Calculated properties

Task: estimate the r2SCAN, quasi-harmonic to first order, at constant pressure, with the electrons' part, if any result for YThB5 (P21/c).
Answer: heat capacity at constant pressure at 300 K by r2SCAN 116.2 J/(mol K)

Q: What does r2SCAN, quasi-harmonic to first order, at constant pressure, with the electrons' part, if any give for zinc-blende BP (F-43m)?
A: The heat capacity at constant pressure at 300 K by r2SCAN is 29.2 J/(mol K).
Experimentally, it has a heat capacity of 29.6 J/(mol K) (cubic).

Q: What does r2SCAN, quasi-harmonic to first order, at constant pressure, with the electrons' part, if any give for La8NiRh5 (I-4)?
A: The heat capacity at constant pressure at 300 K by r2SCAN is 354 J/(mol K).

Task: estimate the r2SCAN, quasi-harmonic to first order, at constant pressure, with the electrons' part, if any result for MgS (F-43m).
Answer: heat capacity at constant pressure at 300 K by r2SCAN 43.8 J/(mol K)
In the lab, MgS (Fm-3m) shows a heat capacity of 45.6 J/(mol K) (298 K).

Task: estimate the r2SCAN+rVV10, quasi-harmonic to first order, at constant pressure, with the electrons' part, if any result for Au (P63/mmc).
Answer: heat capacity at constant pressure at 300 K by r2SCAN 25.2 J/(mol K)
In the lab, Au (fcc, Fm-3m) shows a heat capacity of 25.6 J/(mol K).

Q: What does r2SCAN, quasi-harmonic to first order, at constant pressure, with the electrons' part, if any give for CrGeO4 (Cmmm)?
A: The heat capacity at constant pressure at 300 K by r2SCAN is 107.4 J/(mol K).

Task: estimate the r2SCAN, quasi-harmonic to first order, at constant pressure, with the electrons' part, if any result for V2P (Pnma).
Answer: heat capacity at constant pressure at 300 K by r2SCAN 66.6 J/(mol K)

Task: estimate the r2SCAN, quasi-harmonic to first order, at constant pressure, with the electrons' part, if any result for CaSc2O4 (Fd-3m).
Answer: heat capacity at constant pressure at 300 K by r2SCAN 137.9 J/(mol K)